Computed values

| formula | symmetry | functional | result |
|---|---|---|---|
| TiInCuSe3 | P2_1/m | DFT (r2SCAN) | energy above hull 70 meV/atom; cohesive energy 3.90 eV/atom; states at Fermi level 0.04 per eV per atom; unenhanced Sommerfeld coefficient 0.60 mJ/(mol K²); density 5.69 g/cm³ |
| In3IrLa3Ge2 | P-62m | DFT (r2SCAN) | energy above hull 0.0 meV/atom; cohesive energy 4.60 eV/atom; states at Fermi level 0.26 per eV per atom; unenhanced Sommerfeld coefficient 5.40 mJ/(mol K²); density 8.24 g/cm³; formation energy with spin-orbit coupling -0.842 eV/atom |